Computed values

Calculations on orthorhombic Mg$_6$Pd$_5$As (space group Immm, orthorhombic) with DFT (r2SCAN) yield a cell volume per atom of 16.2 Å³/atom.
With hybrid DFT (HSE06), we obtain for monoclinic In$_5$Ta$_5$O$_4$(CN$_2$)F$_{20}$ (space group Pm, monoclinic) (treated as non-magnetic) a cell volume per atom of 20.2 Å³/atom.
Calculations on monoclinic Tl$_2$HgAuCl$_6$ (space group C2/m, monoclinic) with r2SCAN+rVV10 yield a cell volume per atom of 28.2 Å³/atom.
Calculations on rhombohedral Al$_5$P$_3$As$_2$ (space group R3m, rhombohedral) with BEEF-vdW yield a cell volume per atom of 21.9 Å³/atom.